At the DFT (LDA) level, tetragonal ordered PtGe0.5Si0.5 (P4/mmm, #123) shows a volume of the unit cell of 60.05 Å³, a number of atoms in the cell of 4 and a volume per atom of 15.01 Å³.

At the DFT-PBE level, tetragonal AsLuO4 (I41/amd, #141) shows a unit cell volume of 315.3 Å³, a number of atoms in the cell of 24 and a volume per atom of 13.14 Å³.

According to r²SCAN+U, orthorhombic Sr2CuNiO4 (strontium copper nickel oxide) (Amm2, #38) has a unit cell volume (16 atoms) of 230.4 Å³.

According to PET-OMat-S (machine-learned potential), Au4In3 (I4/mmm) has a cell volume V (Z = 2) of 293.7 Å³.

At the PET-MAD-S 1.6 (machine-learned potential) level, cubic vacancy-ordered double perovskite I6Rb2Sn shows a cell volume of 1561 Å³ and a number of atoms in the cell of 36.

At the DFT-r2SCAN level, orthorhombic Li2TiO3 (lithium titanium oxide) (Immm, #71) shows a conventional cell volume (Z = 2) of 102.5 Å³ and a volume per atom of 8.540 Å³.

According to MACE-MPA-0 (machine-learned potential), HfGeO4 (I41/a) has a cell volume (Z = 4) of 253.2 Å³.

According to r²SCAN+D4, hexagonal Hf2Se (hafnium selenide) (P63/mmc, #194) has a unit-cell volume (Z = 2) of 124.6 Å³.